Calculated properties

1. monoclinic CuCaBaO<sub>3</sub> (C2/m): r2SCAN meta-GGA isochoric heat capacity (50 K) 23.4 J/(mol K), isochoric heat capacity (100 K) 63.6 J/(mol K), isochoric heat capacity (200 K) 109.8 J/(mol K), isochoric heat capacity (298 K) 128.4 J/(mol K), isochoric heat capacity (600 K) 144.0 J/(mol K), isochoric heat capacity (1000 K) 147.6 J/(mol K)
2. tetragonal AlB<sub>2</sub>N<sub>2</sub>P (I-4m2): r2SCAN meta-GGA entropy at 298.15 K 53.676 J/(mol K)
3. ScFeCo4 (F-43m): r2SCAN meta-GGA energy above hull 69 meV/atom, cohesive energy 4.74 eV/atom, states at Fermi level 0.93 per eV per atom, unenhanced Sommerfeld coefficient 13.14 mJ/(mol K²), density 7.37 g/cm³
4. hexagonal Ni<sub>3</sub>Ir<sub>3</sub>Ge<sub>2</sub>Si (P-62m): PBEsol+DMFT electronic heat capacity coefficient γ 12.789 mJ/(mol K²)
5. Ag3MnS4 (I-42m): r2SCAN meta-GGA isochoric heat capacity (50 K) 77.6 J/(mol K), isochoric heat capacity (100 K) 128.0 J/(mol K), isochoric heat capacity (200 K) 171.2 J/(mol K), isochoric heat capacity (298 K) 185.6 J/(mol K), isochoric heat capacity (600 K) 196.0 J/(mol K), isochoric heat capacity (1000 K) 198.4 J/(mol K)
6. tetragonal SnNi<sub>2</sub>Zr<sub>2</sub> (P4<sub>2</sub>/mnm): r2SCAN meta-GGA vibrational entropy (50 K) 14.0 J/(mol K), vibrational entropy (100 K) 55.5 J/(mol K), vibrational entropy (200 K) 124.5 J/(mol K), vibrational entropy (298 K) 171.0 J/(mol K), vibrational entropy (600 K) 256.0 J/(mol K), vibrational entropy (1000 K) 319.0 J/(mol K)
7. monoclinic CuPd<sub>2</sub>Ca<sub>8</sub> (Cm): r2SCAN meta-GGA energy above hull 88 meV/atom, cohesive energy 2.86 eV/atom, states at Fermi level 0.64 per eV per atom, unenhanced Sommerfeld coefficient 16.6 mJ/(mol K²), density 2.87 g/cm³
8. tetragonal CaBaGe (P4/nmm): r2SCAN meta-GGA isochoric heat capacity (50 K) 36.0 J/(mol K), isochoric heat capacity (100 K) 58.5 J/(mol K), isochoric heat capacity (200 K) 69.9 J/(mol K), isochoric heat capacity (298 K) 72.6 J/(mol K), isochoric heat capacity (600 K) 74.1 J/(mol K), isochoric heat capacity (1000 K) 74.7 J/(mol K)